First-principles data

r2SCAN+rVV10 predicts that Ta (110) on a BaO-terminated BaZrO3 (001) substrate has a spacing of 2.44 Å.
r2SCAN predicts that Ta2NbFe8Al in P3m1 has a mean Bader basin volume (Ta) of 15.6 Å³, a mean Bader basin volume (Nb) of 14.3 Å³, a mean Bader basin volume (Fe) of 12.9 Å³ and a mean Bader basin volume (Al) of 10.2 Å³.